crystal	symmetry	case	theory	remark	result
aluminium arsenite	R-3, rhombohedral	-	r2SCAN + spin-orbit coupling	-	r²SCAN energy gap with spin-orbit interaction 4.29 eV
GeSiO4	P3121	-	r²SCAN	-	Raman shift of the strongest line 447 cm-1; area % of the strongest Raman peak 56; Raman scattering efficiency S of the strongest mode 120 ×10⁻⁹ per cm per sr; total Raman scattering efficiency S 210 ×10⁻⁹ per cm per sr; orientationally averaged clamped-ion permittivity 2.63
cubic BN(100) with a tetragonal WSi<sub>2</sub>(001) overlayer	-	-	r2SCAN+rVV10	-	minimum interfacial distance 1.83 Å; dipole potential step across the interface 0.108 eV
Ca3Bi2	P-3m1	at 600 K	r2SCAN+rVV10	-	κ<sub>L</sub> ∥ a (within one 100 nm grain) 0.70 W m⁻¹ K⁻¹; intragrain lattice thermal conductivity along b for a grain size of 100 nm 0.70 W m⁻¹ K⁻¹; lattice thermal conductivity along the c axis within a single 100 nm grain 0.89 W m⁻¹ K⁻¹
mercury chromium fluoride HgCrF<sub>6</sub>	R-3, rhombohedral	neutral vacancy on the Cr sublattice, 32-atom cell	r²SCAN	doubtful	calculated largest spacing between adjacent energy levels near the Fermi level 0.492 eV; calculated occupied-unoccupied gap 0.000 eV
La3CO2	P-3m1	-	r²SCAN	-	⟨ε<sub>2</sub>^inter⟩ (800–2500 nm) 8.2
Na-Li-Ac-Bi compound NaLi<sub>2</sub>AcBi<sub>2</sub>	P-3m1, trigonal	-	r2SCAN+rVV10	-	effective mass of conduction electrons within the a–b plane 0.34 m₀; electron effective mass along the c axis 1.3 m₀
kesterite copper zinc tin selenide	-	H at an interstitial site, in the growth that favours it most	r2SCAN with HSE06 band edges	-	formation energy for E<sub>F</sub> in the middle of the band gap 1.55 eV
Sn<sub>2</sub>OF<sub>2</sub>	C2/m, monoclinic	-	r2SCAN+rVV10	-	principal component of the electric field gradient at the oxygen site -7.99 ×10²¹ V/m²; quadrupole asymmetry parameter for oxygen 0.04; absolute value of eQV_zz/h at the oxygen nucleus 4.94 MHz; highest pure quadrupole resonance frequency of oxygen 1.48 MHz; principal component of the electric field gradient at the fluorine site 7.31 ×10²¹ V/m²; quadrupole asymmetry parameter for fluorine 0.38
HfNbNi6	P-6m2	-	r²SCAN	metallic, and in good metals electrons carry most of the heat	Pugh's ratio B/G 2.42; v<sub>l</sub> 5.64 km s⁻¹; sound velocity v<sub>T</sub> (shear mode) 2.91 km s⁻¹; average speed of sound 3.26 km s⁻¹; Debye temperature θ<sub>D</sub> 421 K; glass limit of κ<sub>lat</sub> 1.2 W m⁻¹ K⁻¹
amorphous 85.7SiO<sub>2</sub>·14.3Na<sub>2</sub>O	-	-	r2SCAN+rVV10	a learned potential made the glass	Cahill-Watson-Pohl minimum thermal conductivity at T = 300 K 1.0 W m⁻¹ K⁻¹; high-temperature minimum thermal conductivity (Cahill model) 1.1 W m⁻¹ K⁻¹; longitudinal sound velocity v<sub>l</sub> 5.34 km s⁻¹; transverse sound velocity 3.20 km s⁻¹
In<sub>3</sub>PTe<sub>2</sub>	I4/mmm, tetragonal	-	PBEsol	-	bulk modulus K 57 GPa